Computed values

AlCu2Sr (space group R-3m) was studied in vdW-DF2, where its cell volume (hexagonal axes, Z = 3) equals 272.5 Å³. Within PBEsol, Ce2HfO6 (space group P-3m1) is found to have a volume of the unit cell (Z = 1) of 110.9 Å³. Within PBEsol, Al5Tl2 (space group C2/m) is found to have a unit cell volume of 292.0 Å³ and a number of formula units Z of 2. Within PBEsol, TiMoSi4 (space group P4/mmm) is found to have a volume of the conventional unit cell (6 atoms) of 81.29 Å³ and a volume per atom of 13.55 Å³. sodium disilicate (Na2Si2O5) (space group Cc) was studied in r2SCAN+rVV10, where its volume of the unit cell equals 965.5 Å³, its number of formula units Z equals 8 and its volume per atom equals 13.41 Å³. Within r2SCAN+rVV10, GaCsF3 (space group Fm-3m) is found to have a unit cell volume of 699.2 Å³, a number of atoms in the cell of 40 and a volume per atom of 17.48 Å³. Zn3RhZr4 (space group P4/mmm) was studied in r2SCAN, where its unit-cell volume (8 atoms) equals 145.3 Å³. Within GAM, indium monosulfide (InS) (space group I4/mmm) is found to have a unit cell volume of 246.6 Å³, a number of formula units Z of 4 and a volume per atom of 30.83 Å³. Within r2SCAN+rVV10, InSrPO4 (space group Pnma) is found to have a unit-cell volume of 406.3 Å³ and a number of formula units Z of 4. Within PET-OMAD-S (machine-learned potential), Mg2CdZnTe4 (space group P1) is found to have a cell volume V of 514.8 Å³ and a number of formula units Z of 2. Within PBE0, Al3Ir3Zr2HfMg3 (space group Imm2) is found to have a unit cell volume (Z = 2) of 392.6 Å³. Mg2BaP2O8 (space group P-3) was studied in PBEsol, where its volume of the unit cell equals 198.3 Å³ and its number of atoms in the cell equals 13. TaOsNa2O6 (space group P21/c) was studied in r2SCAN, where its cell volume equals 225.6 Å³ and its number of formula units Z equals 2. IrTaGe (space group F-43m) was studied in r2SCAN+SOC, where its cell volume equals 214.0 Å³, its number of formula units Z equals 4 and its volume per atom equals 17.84 Å³. double perovskite Ba2ScNbO6 (space group Fm-3m) was studied in r2SCAN, where its conventional cell volume equals 560.4 Å³, its number of formula units Z equals 4 and its volume per atom equals 14.01 Å³. Bi5Au3Sb (space group P31m) was studied in r2SCAN+D4, where its volume of the conventional unit cell (Z = 1) equals 248.0 Å³ and its volume per atom equals 27.56 Å³. Ba3GeO (space group Pm-3m) was studied in MACE-MPA-0 (machine-learned potential), where its unit-cell volume (5 atoms) equals 157.2 Å³. BiSbSe2Te (space group R3m) was studied in revPBE+D3(BJ), where its unit cell volume (hexagonal axes) equals 421.0 Å³ and its number of atoms in the cell equals 15. Sc2Sr2O5 (space group P4/mmm) was studied in MACE-MPA-0+D3(BJ) (machine-learned potential), where its cell volume equals 130.8 Å³ and its number of formula units Z equals 1. MgMn4ZnSe6 (space group Amm2) was studied in SevenNet-0 (machine-learned potential), where its unit cell volume equals 572.8 Å³, its number of formula units Z equals 2 and its volume per atom equals 23.87 Å³. TaCu2AgS4 (space group P-42m) was studied in HSE06, where its volume of the conventional unit cell (8 atoms) equals 191.2 Å³. BiGa2ZnNi2 (space group P-3m1) was studied in PBE, where its unit cell volume (12 atoms) equals 215.3 Å³ and its volume per atom equals 17.94 Å³. Sm4NdN5 (space group I4) was studied in r2SCAN, where its conventional cell volume equals 326.6 Å³, its number of atoms in the cell equals 20 and its volume per atom equals 16.33 Å³. Within PBEsol, InGa2 (space group I4/mmm) is found to have a unit cell volume of 122.2 Å³ and a number of formula units Z of 2. Within r2SCAN, titanium monosulfide (TiS) (space group I41md) is found to have a cell volume V of 118.4 Å³ and a number of formula units Z of 4. ThLa2S5 (space group Pnma) was studied in r2SCAN, where its volume of the unit cell (32 atoms) equals 781.1 Å³ and its volume per atom equals 24.41 Å³. Ca2TiSnO6 (space group P4/mmm) was studied in PBEsol+U, where its cell volume V equals 124.0 Å³ and its number of formula units Z equals 1. RhMg8Ge2 (space group C2/m) was studied in r2SCAN, where its unit-cell volume (Z = 2) equals 426.6 Å³. Within r2SCAN, Ta3Sc (space group P4/mmm) is found to have a conventional cell volume of 712.8 Å³ and a number of formula units Z of 9. PbGe7SeTe7 (space group Cm) was studied in SevenNet-0 (machine-learned potential), where its unit cell volume (32 atoms) equals 927.3 Å³. Within r2SCAN+rVV10, ThTe2I2 (space group P-1) is found to have a conventional cell volume of 406.5 Å³, a number of atoms in the cell of 10 and a volume per atom of 40.65 Å³. Within PBE+D3(BJ), TaW3S7Se (space group P3m1) is found to have a volume of the unit cell (Z = 1) of 215.8 Å³.